Crystal; Space group; Functional; Result
Ba2ZnN2; #139; MACE-MPA-0 (machine-learned potential); "unit cell volume 229.3 Å³; number of formula units Z 2; volume per atom 22.93 Å³"
Cu5SeS4; #139; r2SCAN+rVV10; "unit cell volume 292.6 Å³; number of formula units Z 2"
C7H10N2O2; #2; r2SCAN+rVV10; "volume of the conventional unit cell 341.0 Å³; number of atoms in the cell 42"
Sn2Se2S; #6; LDA; unit cell volume (Z = 2) 235.4 Å³
RbKWO4; C2/m; GGA-PBEsol; "unit-cell volume 537.0 Å³; number of formula units Z 4"
ordered Ta2.5Nb2.5N6; #150; GGA-PBEsol; unit cell volume (22 atoms) 239.5 Å³
Hf2BO; #166; MACE-MPA-0 (machine-learned potential); "conventional cell volume (hexagonal axes, Z = 3) 158.1 Å³; volume per atom 13.18 Å³"
stibiotantalite (TaSbO4); -; r²SCAN; unit cell volume (24 atoms) 325.2 Å³
TaNbWMn; #44; HSE; "unit cell volume 124.3 Å³; number of formula units Z 2; volume per atom 15.54 Å³"
ZnSnS3; #148; PET-MAD-S 1.6+D3(BJ) (machine-learned potential); "volume of the conventional unit cell (hexagonal axes) 635.1 Å³; number of formula units Z 6"
KNa2Ag3SbP; R3m; r²SCAN; unit cell volume (hexagonal axes, 24 atoms) 604.2 Å³
Sc4InGaN2; P-6m2; optB86b-vdW; "unit cell volume 130.5 Å³; number of formula units Z 1"
MoNbCu3Al3; P4mm; AM05; unit cell volume (Z = 1) 112.6 Å³
AgCl2F2; #127; r2SCAN+rVV10; "cell volume V 181.3 Å³; number of atoms in the cell 10"
MgY2Ni9; R3m; HSE; "unit-cell volume (hexagonal axes, Z = 3) 508.2 Å³; volume per atom 14.12 Å³"
Ti2AgAl; P3m1; PBE+rVV10L; cell volume V (Z = 1) 67.41 Å³